Formula	Space group	Method	Result
TiAsTe	Immm	r2SCAN meta-GGA	mean net atomic charge of Ti from Bader analysis 1.43 e; mean net atomic charge of As from Bader analysis -0.78 e; mean net atomic charge of Te from Bader analysis -0.65 e
Ca3Fe2Si4O14	C2/c	r2SCAN+U	mean net atomic charge of Ca from Bader analysis 1.65 e; mean net atomic charge of Fe from Bader analysis 1.94 e; mean net atomic charge of Si from Bader analysis 3.31 e; mean net atomic charge of O from Bader analysis -1.58 e
CsZnPuCl<sub>6</sub>	P312	r2SCAN+U	mean net atomic charge of Cs from Bader analysis 0.91 e; mean net atomic charge of Zn from Bader analysis 1.25 e; mean net atomic charge of Pu from Bader analysis 2.07 e; mean net atomic charge of Cl from Bader analysis -0.70 e
Ca3(BO3)2	Pnnm	r2SCAN meta-GGA	mean net atomic charge of Ca from Bader analysis 1.61 e; mean net atomic charge of B from Bader analysis 2.40 e; mean net atomic charge of O from Bader analysis -1.61 e
V<sub>2</sub>W<sub>3</sub>Mo	C2/m	r2SCAN meta-GGA	mean net atomic charge of V from Bader analysis 0.60 e; mean net atomic charge of W from Bader analysis -0.30 e; mean net atomic charge of Mo from Bader analysis -0.30 e
La<sub>2</sub>CoHfO<sub>6</sub>	P2<sub>1</sub>/c	r2SCAN+U	mean net atomic charge of La from Bader analysis 2.14 e; mean net atomic charge of Co from Bader analysis 1.40 e; mean net atomic charge of Hf from Bader analysis 2.62 e; mean net atomic charge of O from Bader analysis -1.38 e
ZnTiWO6	P-31c	r2SCAN meta-GGA	mean net atomic charge of Zn from Bader analysis 1.47 e; mean net atomic charge of Ti from Bader analysis 2.33 e; mean net atomic charge of W from Bader analysis 3.12 e; mean net atomic charge of O from Bader analysis -1.15 e
V<sub>2</sub>RuIr<sub>5</sub>	Amm2	r2SCAN meta-GGA	mean net atomic charge of V from Bader analysis 1.36 e; mean net atomic charge of Ru from Bader analysis -0.05 e; mean net atomic charge of Ir from Bader analysis -0.53 e
Bi<sub>2</sub>GaAlO<sub>6</sub>	P2<sub>1</sub>/c	r2SCAN meta-GGA	mean net atomic charge of Bi from Bader analysis 1.98 e; mean net atomic charge of Ga from Bader analysis 2.01 e; mean net atomic charge of Al from Bader analysis 2.59 e; mean net atomic charge of O from Bader analysis -1.43 e
La<sub>3</sub>Ag<sub>6</sub>In<sub>5</sub>	Immm	r2SCAN meta-GGA	mean net atomic charge of La from Bader analysis 1.48 e; mean net atomic charge of Ag from Bader analysis -0.57 e; mean net atomic charge of In from Bader analysis -0.21 e
BS2F3	C2/c	r2SCAN+rVV10	mean net atomic charge of B from Bader analysis 2.51 e; mean net atomic charge of S from Bader analysis 0.02 e; mean net atomic charge of F from Bader analysis -0.85 e
Sr2ZnNbO6	P21/c	r2SCAN meta-GGA	mean net atomic charge of Sr from Bader analysis 1.64 e; mean net atomic charge of Zn from Bader analysis 1.48 e; mean net atomic charge of Nb from Bader analysis 2.79 e; mean net atomic charge of O from Bader analysis -1.26 e
Ca<sub>2</sub>AcUO<sub>6</sub>	R3	r2SCAN+U	mean net atomic charge of Ca from Bader analysis 1.58 e; mean net atomic charge of Ac from Bader analysis 2.26 e; mean net atomic charge of U from Bader analysis 2.78 e; mean net atomic charge of O from Bader analysis -1.37 e
Cu<sub>3</sub>Au<sub>2</sub>Zn<sub>2</sub>	C2/m	r2SCAN meta-GGA	mean net atomic charge of Cu from Bader analysis 0.08 e; mean net atomic charge of Au from Bader analysis -0.46 e; mean net atomic charge of Zn from Bader analysis 0.34 e
CaIn3	I4/mmm	r2SCAN meta-GGA	mean net atomic charge of Ca from Bader analysis 1.31 e; mean net atomic charge of In from Bader analysis -0.44 e
Hf<sub>2</sub>NbSe<sub>6</sub>	C2/m	r2SCAN+rVV10	mean net atomic charge of Hf from Bader analysis 2.03 e; mean net atomic charge of Nb from Bader analysis 1.70 e; mean net atomic charge of Se from Bader analysis -0.96 e